Calculated properties

Calculations on Cu₂HgSe₂SiTe₂ (space group Fmm2) (T/K = 300) with r²SCAN+rVV10 yield a lattice thermal conductivity of 1.1 W/(m K), an isotopically pure lattice thermal conductivity of 1.1 W/(m K), a lattice thermal conductivity in 100 nm grains of 0.77 W/(m K), a lattice thermal diffusivity of 0.68 mm²/s, an isochoric heat capacity of 1.58 MJ/(m³ K) and a heat capacity weighted anharmonic linewidth percent of frequency of 4.3.

Calculations on AlTe (space group P63/mmc) (at 600 K) with r²SCAN+rVV10 yield a lattice thermal conductivity of 7.4 W/(m K), an isotopically pure lattice thermal conductivity of 7.8 W/(m K), a lattice thermal conductivity in 100 nm grains of 4.5 W/(m K), a lattice thermal diffusivity of 5.7 mm²/s, an isochoric heat capacity of 1.29 MJ/(m³ K) and a heat capacity weighted anharmonic linewidth percent of frequency of 1.4.

With DFT (r2SCAN), we obtain for olivine-type CaGeMgO₄ (T/K = 600) a lattice thermal conductivity of 3.4 W/(m K), an isotopically pure lattice thermal conductivity of 3.5 W/(m K), a lattice thermal conductivity in 100 nm grains of 2.8 W/(m K), a lattice thermal diffusivity of 1.2 mm²/s, an isochoric heat capacity of 2.98 MJ/(m³ K) and a heat capacity weighted anharmonic linewidth percent of frequency of 3.8.

Calculations on nickelaustinite (AsCaHNiO₅) (T/K = 300) with r²SCAN+U yield a lattice thermal conductivity of 3.7 W/(m K), an isotopically pure lattice thermal conductivity of 3.7 W/(m K), a lattice thermal conductivity in 100 nm grains of 2.8 W/(m K), a lattice thermal diffusivity of 1.4 mm²/s, an isochoric heat capacity of 2.62 MJ/(m³ K) and a heat capacity weighted anharmonic linewidth percent of frequency of 2.4.

Calculations on BaCaMgPSb (space group Cmc2₁) (T/K = 600) with r²SCAN+rVV10 yield a lattice thermal conductivity of 1.4 W/(m K), an isotopically pure lattice thermal conductivity of 1.4 W/(m K), a lattice thermal conductivity in 100 nm grains of 1.1 W/(m K), a lattice thermal diffusivity of 1.0 mm²/s, an isochoric heat capacity of 1.36 MJ/(m³ K) and a heat capacity weighted anharmonic linewidth percent of frequency of 3.1.

Calculations on arsenopyrite-type RhSb₂ (T/K = 600) with DFT (r2SCAN) yield a lattice thermal conductivity of 7.6 W/(m K), an isotopically pure lattice thermal conductivity of 7.7 W/(m K), a lattice thermal conductivity in 100 nm grains of 5.0 W/(m K), a lattice thermal diffusivity of 4.1 mm²/s, an isochoric heat capacity of 1.85 MJ/(m³ K) and a heat capacity weighted anharmonic linewidth percent of frequency of 0.80.

With r²SCAN+rVV10, we obtain for Cd₃Se₄TeZn₂ (space group Imm2) (T/K = 300) a lattice thermal conductivity of 2.9 W/(m K), an isotopically pure lattice thermal conductivity of 3.0 W/(m K), a lattice thermal conductivity in 100 nm grains of 1.7 W/(m K), a lattice thermal diffusivity of 2.0 mm²/s, an isochoric heat capacity of 1.48 MJ/(m³ K) and a heat capacity weighted anharmonic linewidth percent of frequency of 2.3.

Calculations on LiO₂Ta (space group P6₃/mmc) (T/K = 600) with DFT (r2SCAN) yield a lattice thermal conductivity (a) of 15 W/(m K), a lattice thermal conductivity (b) of 15 W/(m K) and a lattice thermal conductivity (c) of 3.3 W/(m K).

Calculations on AsCaSbSrZn (space group Cmc2₁) (T/K = 600) with r²SCAN+rVV10 yield a lattice thermal conductivity of 1.0 W/(m K), an isotopically pure lattice thermal conductivity of 1.0 W/(m K), a lattice thermal conductivity in 100 nm grains of 0.85 W/(m K), a lattice thermal diffusivity of 0.66 mm²/s, an isochoric heat capacity of 1.53 MJ/(m³ K) and a heat capacity weighted anharmonic linewidth percent of frequency of 5.3.

Calculations on FeGaO₆Te (space group P3̄1c) (T/K = 300) with r²SCAN+U yield a lattice thermal conductivity of 9.2 W/(m K), an isotopically pure lattice thermal conductivity of 9.3 W/(m K), a lattice thermal conductivity in 100 nm grains of 6.0 W/(m K), a lattice thermal diffusivity of 3.2 mm²/s, an isochoric heat capacity of 2.85 MJ/(m³ K) and a heat capacity weighted anharmonic linewidth percent of frequency of 1.5.

Calculations on SrZn2Ti2O7 (space group Imm2) (at 300 K) with DFT (r2SCAN) yield a lattice thermal conductivity (a) of 6.9 W/(m K), a lattice thermal conductivity (b) of 5.0 W/(m K) and a lattice thermal conductivity (c) of 5.2 W/(m K).

With r²SCAN+rVV10, we obtain for GaLaSe₂ (space group Pm) (T/K = 600) a lattice thermal conductivity of 1.8 W/(m K), an isotopically pure lattice thermal conductivity of 1.8 W/(m K), a lattice thermal conductivity in 100 nm grains of 1.4 W/(m K), a lattice thermal diffusivity of 1.0 mm²/s, an isochoric heat capacity of 1.67 MJ/(m³ K) and a heat capacity weighted anharmonic linewidth percent of frequency of 3.7.